First-principles data

At the HSE06 level, C30H30HgN4 (P-1) shows a calculated direct gap Eg^dir of 2.52 eV, a calculated band-gap energy (incl. SOC) of 2.46 eV and a calculated SOC-corrected minimum direct gap of 2.51 eV.